crystal & space group & method & energy above the ground-state hull [meV per atom] & atomisation energy per atom [eV atom⁻¹] & density ρ [g/cc] & DFT+SOC formation energy [eV atom⁻¹] \\
\hline
Tl$_{3}$IrF$_{7}$ & Cm & r²SCAN+rVV10 & 45 & 3.76 & 7.63 & -1.838 \\